r2SCAN+rVV10 run on Ga₂MgTe₄ (No. 166) finished: electron density of states mass = 0.11 m_e, effective density of conduction states at 300 K = 9.1e+17 per cm³, distance to the next conduction band = 0.61 eV, hole mass = 1.5 m_e, hole density of states mass = 5.4 m_e, effective density of valence states at 300 K = 3.2e+20 per cm³
r2SCAN run on NaCuF4 (Cmc21) finished: electron density of states mass = 5.7 m_e, effective density of conduction states at 300 K = 3.4e+20 per cm³, distance to the next conduction band of its spin = 0.01 eV, hole mass = 10 m_e, hole density of states mass = 15 m_e, effective density of valence states at 300 K = 1.4e+21 per cm³
r2SCAN+rVV10 run on C₁₈H₄₆Cl₂N₂O₂Si₂ (No. 2) finished: electron density of states mass = 1.5 m_e, effective density of conduction states at 300 K = 4.5e+19 per cm³, distance to the next conduction band = 0.29 eV, hole mass = 18 m_e, hole density of states mass = 9.8 m_e, effective density of valence states at 300 K = 7.6e+20 per cm³
r2SCAN+rVV10 run on Mg₃K₂SiAs₄ (No. 21) finished: electron density of states mass = 0.83 m_e, effective density of conduction states at 300 K = 1.9e+19 per cm³, distance to the next conduction band = 0.76 eV, hole mass = 0.73 m_e, hole density of states mass = 1.2 m_e, effective density of valence states at 300 K = 3.5e+19 per cm³
r2SCAN run on RuGdCa₂O₆ (No. 7) finished: electron density of states mass = 3.4 m_e, effective density of conduction states at 300 K = 1.6e+20 per cm³, distance to the next conduction band of its spin = 0.09 eV, hole mass = 4.7 m_e, hole density of states mass = 4.9 m_e, effective density of valence states at 300 K = 2.7e+20 per cm³
r2SCAN+rVV10 run on OsOF₄ (No. 14) finished: electron density of states mass = 16 m_e, effective density of conduction states at 300 K = 1.7e+21 per cm³, distance to the next conduction band = 0.00 eV, hole mass = 13 m_e, hole density of states mass = 13 m_e, effective density of valence states at 300 K = 1.2e+21 per cm³
r2SCAN+U+rVV10 run on CoNa₆Br₈ (No. 166) finished: electron density of states mass = 18 m_e, effective density of conduction states at 300 K = 1.9e+21 per cm³, distance to the next conduction band of its spin = 0.41 eV, hole mass = 3.0 m_e, hole density of states mass = 3.5 m_e, effective density of valence states at 300 K = 1.6e+20 per cm³
r2SCAN run on CaSeO₄ (No. 64) finished: electron density of states mass = 0.58 m_e, effective density of conduction states at 300 K = 1.1e+19 per cm³, distance to the next conduction band = 0.95 eV, hole mass = 4.1 m_e, hole density of states mass = 4.4 m_e, effective density of valence states at 300 K = 2.3e+20 per cm³
r2SCAN run on Sr₂O₂H₂IBr (No. 8) finished: electron density of states mass = 0.36 m_e, effective density of conduction states at 300 K = 5.5e+18 per cm³, distance to the next conduction band = 1.73 eV, hole mass = 1.5 m_e, hole density of states mass = 5.0 m_e, effective density of valence states at 300 K = 2.8e+20 per cm³
r2SCAN+rVV10 run on Ba4Ag4Si2Te9 (Pbam) finished: electron density of states mass = 0.76 m_e, effective density of conduction states at 300 K = 1.7e+19 per cm³, distance to the next conduction band = 0.30 eV, hole mass = 0.34 m_e, hole density of states mass = 0.32 m_e, effective density of valence states at 300 K = 4.6e+18 per cm³
r2SCAN run on ReRb₂Cs₃O₆ (No. 12) finished: electron density of states mass = 1.3 m_e, effective density of conduction states at 300 K = 3.9e+19 per cm³, distance to the next conduction band = 0.29 eV, hole mass = 6.5 m_e, hole density of states mass = 15 m_e, effective density of valence states at 300 K = 1.4e+21 per cm³
r2SCAN+rVV10 run on Cu₂Mg₂Sr₃Sb₄ (No. 164) finished: electron density of states mass = 1.6 m_e, effective density of conduction states at 300 K = 5.2e+19 per cm³, distance to the next conduction band = 0.08 eV, hole mass = 0.25 m_e, hole density of states mass = 0.58 m_e, effective density of valence states at 300 K = 1.1e+19 per cm³
r2SCAN run on EuCl₃O₁₂ (No. 176) finished: electron density of states mass = 9.2 m_e, effective density of conduction states at 300 K = 7e+20 per cm³, distance to the next conduction band of its spin = 0.00 eV, distance to the conduction bottom of the other spin = 4.16 eV, hole mass = 26 m_e, hole density of states mass = 12 m_e
r2SCAN run on mazorite (Ba₃P₂O₈) finished: electron density of states mass = 3.3 m_e, effective density of conduction states at 300 K = 1.5e+20 per cm³, distance to the next conduction band = 0.00 eV, hole mass = 3.1 m_e, hole density of states mass = 5.0 m_e, effective density of valence states at 300 K = 2.8e+20 per cm³
r2SCAN run on SrB₂O₄ (No. 66) finished: electron density of states mass = 1.1 m_e, effective density of conduction states at 300 K = 2.9e+19 per cm³, distance to the next conduction band = 0.07 eV, hole mass = 2.6 m_e, hole density of states mass = 2.8 m_e, effective density of valence states at 300 K = 1.2e+20 per cm³
r2SCAN+U run on LiCo(PO4)F (P-1) finished: electron density of states mass = 13 m_e, effective density of conduction states at 300 K = 1.2e+21 per cm³, distance to the next conduction band of its spin = 0.01 eV, hole mass = 4.1 m_e, hole density of states mass = 6.0 m_e, effective density of valence states at 300 K = 3.7e+20 per cm³
r2SCAN+rVV10 run on SnScCuTe₃ (No. 62) finished: electron density of states mass = 1.5 m_e, effective density of conduction states at 300 K = 4.8e+19 per cm³, distance to the next conduction band = 0.00 eV, hole mass = 0.50 m_e, hole density of states mass = 0.67 m_e, effective density of valence states at 300 K = 1.4e+19 per cm³
r2SCAN+rVV10 run on LaKP₂Se₆ (No. 14) finished: electron density of states mass = 3.4 m_e, effective density of conduction states at 300 K = 1.6e+20 per cm³, distance to the next conduction band = 0.00 eV, hole mass = 2.6 m_e, hole density of states mass = 3.1 m_e, effective density of valence states at 300 K = 1.3e+20 per cm³
r2SCAN+rVV10 run on MnGdCsS₃ (No. 63) finished: electron density of states mass = 3.2 m_e, effective density of conduction states at 300 K = 1.4e+20 per cm³, distance to the next conduction band of its spin = 0.05 eV, hole mass = 4.7 m_e, hole density of states mass = 6.7 m_e, effective density of valence states at 300 K = 4.3e+20 per cm³
r2SCAN+U run on CoAc₃O₆ (No. 36) finished: electron density of states mass = 8.8 m_e, effective density of conduction states at 300 K = 6.6e+20 per cm³, distance to the next conduction band of its spin = 0.00 eV, distance to the conduction bottom of the other spin = 1.65 eV, hole mass = 6.9 m_e, hole density of states mass = 5.3 m_e
r2SCAN+rVV10 run on Bi₄Al₂Ba₃ (No. 15) finished: electron density of states mass = 0.55 m_e, effective density of conduction states at 300 K = 1e+19 per cm³, distance to the next conduction band = 0.08 eV, hole mass = 0.27 m_e, hole density of states mass = 0.37 m_e, effective density of valence states at 300 K = 5.7e+18 per cm³
r2SCAN run on Ga₂SeS₂ (No. 44) finished: electron density of states mass = 0.24 m_e, effective density of conduction states at 300 K = 3e+18 per cm³, distance to the next conduction band = 0.95 eV, hole mass = 0.82 m_e, hole density of states mass = 1.5 m_e, effective density of valence states at 300 K = 4.6e+19 per cm³
r2SCAN run on Cu2O(PO4) (Pnnm) finished: electron density of states mass = 9.0 m_e, effective density of conduction states at 300 K = 6.8e+20 per cm³, distance to the next conduction band of its spin = 0.00 eV, hole mass = 2.7 m_e, hole density of states mass = 3.1 m_e, effective density of valence states at 300 K = 1.4e+20 per cm³
r2SCAN+rVV10 run on ErCaRbBr₆ (No. 163) finished: electron density of states mass = 9.0 m_e, effective density of conduction states at 300 K = 6.7e+20 per cm³, distance to the next conduction band = 0.00 eV, hole mass = 4.7 m_e, hole density of states mass = 10 m_e, effective density of valence states at 300 K = 8e+20 per cm³